Calculated properties

Within PET-OMat-S (machine-learned potential), L12 Cu3Pd (Pm-3m) (+0.75% uniaxial strain along [110]) is found to have a strain-induced change in total energy of 0.337 meV per atom and a longitudinal stress in uniaxial tension (+) or compression (−) of 1.117 GPa. Within r²SCAN, ZnBeSe2 (P-4m2) (remark: signs depend on the cell's orientation) is found to have an ionic contribution to the Pockels coefficient r51 of -0.06 pm/V and an ionic contribution to the Pockels coefficient r13 of -0.37 pm/V.